crystal & symmetry & method & magnetic moment [μB/formula unit] \\
\hline
LiMgMnTe$_{3}$ & Cm & DFT (r2SCAN) & 4.00 \\